compound & space group & functional & ΔE$_{hull}$ [meV atom⁻¹] & cohesive energy E$_c$ [eV per atom] & density of states at the Fermi level [per eV per atom] & unenhanced Sommerfeld coefficient γ [mJ/(mol K²)] & mass density [g/cm³] & formation energy per atom including spin-orbit coupling [eV per atom] \\
\hline
Ni$_5$SiSb & P4/mmm & r2SCAN & 60 & 4.62 & 0.45 & 7.49 & 8.52 & -0.260 \\
Ga$_2$Au$_2$Cu$_5$ & P-1 & r2SCAN & 80 & 3.59 & 0.25 & 5.22 & 11.17 & -0.037 \\